NpIn2Br3F3 [Imm2, No. 44]; r2SCAN meta-GGA; formation energy: -2.2 eV per atom